r²SCAN predicts that monoclinic zinc(II) oxalate in P2₁/c has a cell volume V of 145.5 Å³ and a number of atoms in the cell of 14.

r²SCAN predicts that SrPdP in P63/mmc has a cell volume V (Z = 2) of 132.4 Å³.

GGA-PBEsol gives tetragonal Rh₅TlAl₄ in P4/mmm a cell volume V (Z = 1) of 140.1 Å³.

AM05 gives trigonal TaTi₂Si₂C₅ in P3m1 a cell volume V (Z = 1) of 120.5 Å³ and a volume per atom of 12.05 Å³.